Computed values

compound & space group & functional & remark & result \\
\hline
Mg2VSe4F & P63/mmc & r²SCAN+rVV10 & - & net magnetic moment 0.00 μB per formula unit \\
La$_6$Fe & Pnma & r²SCAN & - & total spin moment per formula unit 1.88 μB \\
Ca$_3$Mg$_2$Cu$_2$As$_4$ & P$\bar{3}$m1 & r²SCAN & - & net magnetic moment 0.00 μB/formula unit \\
NbMoSn$_2$ & Pmma & r²SCAN & - & total magnetic moment 0.00 μB/formula unit \\
MgMoNi$_{14}$ & P4/mmm & r²SCAN & - & net magnetic moment 6.86 μB/formula unit \\
GeBrF & Aem2 & r²SCAN+D4 & - & net magnetic moment 0.00 μB per formula unit \\
FeNi4 & I4/m & AM05 & - & net magnetisation per formula unit 5.11 Bohr magnetons \\
Sr$_2$Ti$_3$O$_8$ & Cmmm & r²SCAN & - & magnetic moment 0.00 μB per formula unit \\
GdMn$_4$Al$_8$ & I4/mmm & r²SCAN & - & net magnetic moment 3.83 μB/formula unit \\
Li$_9$Ti$_{20}$N$_{30}$ & C2/m & r²SCAN & - & magnetic moment 0.00 μB/formula unit \\
Ca$_2$P$_2$Se$_6$ & P2$_1$/c & r²SCAN & - & net moment per formula unit 0.00 μB \\
BeC$_4$O & P3m1 & PBE & - & total magnetic moment 0.00 μB/formula unit \\
Ru$_2$Co$_3$Ni$_3$ & P4mm & PBE & another spin order may be lower & magnetic moment 5.40 μB per formula unit \\
TlAs3O8 & C2/c & HSE06 & - & magnetic moment 0.00 μB/formula unit \\
Sb16Se21S3 & P-1 & r²SCAN+rVV10 & - & total magnetic moment 0.00 μB per formula unit \\
Be$_4$SiN$_4$ & Cm & r²SCAN & - & total spin moment 0.00 μB per formula unit \\
KBe(CO$_3$)F & P3 & r²SCAN & - & net magnetic moment 0.00 μB per formula unit \\
MgZnBeO$_3$ & Cc & r²SCAN & - & total magnetic moment per formula unit 0.00 μB \\
RbLiWO$_4$ & P6$_3$ & PBE & - & magnetic moment per formula unit 0.00 μB \\
V$_2$OF$_5$ & P1 & r²SCAN+rVV10 & - & net magnetic moment 3.00 μB per formula unit \\
Fe$_2$Co$_3$Pt$_3$ & P$\bar{4}$m2 & PBEsol & another spin order may be lower & magnetic moment 11.99 μB per formula unit \\
cubic perovskite rubidium manganese trichloride & - & LDA & - & total magnetic moment per formula unit 0.00 μB \\
PbMnGeO$_4$ & Pnma & r²SCAN+U+rVV10 & - & magnetic moment per formula unit 0.00 μB \\
Pb$_3$CdSe$_4$ & R$\bar{3}$m & r²SCAN+rVV10 & - & net magnetic moment 0.00 μB/formula unit \\